Simulation summary

formula; symmetry; case; theory; result
TbCo2In; Pmma; -; r²SCAN; "highest spin magnetic moment μ_spin in any atom-centred sphere with 4f moments left out 1.91 μB; energy of the most stable non-altermagnetic spin configuration with respect to the most stable altermagnetic one -232 meV per magnetic atom"
H-lanthanum orthoborate; P21/m; -; r²SCAN; "vibrational Helmholtz energy A_vib at 50 K 89 meV/atom; vibrational Helmholtz energy A_vib at 100 K 87 meV/atom; vibrational Helmholtz energy A_vib at 200 K 78 meV/atom; vibrational Helmholtz energy A_vib at 298 K 61 meV/atom; vibrational Helmholtz energy A_vib at 600 K -22 meV/atom; vibrational Helmholtz energy A_vib at 1000 K -183 meV/atom"
calcium selenate; Cmce; (100) slab, top layer O, then CaSeO2, from the bulk band edges; r²SCAN; CBM depth below vacuum 3.65 eV
PbGe7; I-42m; -; GGA-PBEsol; atomic volume 24.8 Å3/atom